Compound; Symmetry; Functional; Result
cubic BaPbO3; -; GGA-PBEsol; cell volume (Z = 1) 79.12 Å³
BaSrCaMoO6; F-43m; HSE; "cell volume 575.0 Å³; number of atoms in the cell 40"
CsNpSF2; Cmcm; r²SCAN; cell volume (Z = 4) 502.2 Å³
Ti2Pt2Co3Cu; Pm; PET-OMat-S (machine-learned potential); "cell volume 105.6 Å³; number of atoms in the cell 8"
TiCoCuPt; P4mm; PET-OMat-S (machine-learned potential); "cell volume 54.16 Å³; number of atoms in the cell 4"
ordered CdS0.5Se0.5; P-4m2; Stillinger-Weber (force field); "cell volume 104.9 Å³; number of atoms in the cell 4"
LiFe7N2; I4/mmm; r²SCAN; "cell volume 215.8 Å³; number of atoms in the cell 20; volume per atom 10.79 Å³"
Zn4S3O; Cm; GGA-PBEsol; cell volume (16 atoms) 274.9 Å³
BaSrCeBiO6; P-1; r2SCAN+rVV10; "cell volume 324.4 Å³; number of formula units Z 2"
ilmenite-type ZnGeO3; -; PET-OMat-S (machine-learned potential); "cell volume (hexagonal axes) 310.2 Å³; number of formula units Z 6"
LaPdO4; P-1; r²SCAN; "cell volume (6 atoms) 83.88 Å³; volume per atom 13.98 Å³"
Gd4PdO7; C2/m; r²SCAN; "cell volume (24 atoms) 330.0 Å³; volume per atom 13.75 Å³"
LaNiGa3; I4mm; r²SCAN; cell volume (10 atoms) 187.3 Å³
AuSn8Sb; C222; r²SCAN; "cell volume (20 atoms) 551.1 Å³; volume per atom 27.55 Å³"
WS2O; P6/mmm; PET-MAD-S 1.6 (machine-learned potential); "cell volume 267.6 Å³; number of formula units Z 3"
Ga2Al4Sb3As3; Cm; GGA-PBEsol; cell volume (24 atoms) 623.3 Å³
rock-salt PbS; -; GGA-PBEsol; "cell volume (Z = 4) 205.7 Å³; volume per atom 25.71 Å³"
rock-salt NbC; Fm-3m; GGA-PBE; "cell volume 91.03 Å³; number of formula units Z 4"
LaPd6As4; P-6m2; r²SCAN; "cell volume (Z = 1) 190.6 Å³; volume per atom 17.33 Å³"
LuB12; Fm-3m; SevenNet-0 (machine-learned potential); "cell volume 414.9 Å³; number of formula units Z 4"
Ag3In; I4/mmm; r²SCAN; "cell volume 147.0 Å³; number of formula units Z 2"
SrCo2H6; P-31m; r²SCAN; cell volume (Z = 1) 81.99 Å³
LiIBr2; P6_3/mmc; r²SCAN; cell volume (Z = 2) 252.2 Å³
GdFe2Si2; I4/mmm; GGA-PBEsol; cell volume (10 atoms) 146.3 Å³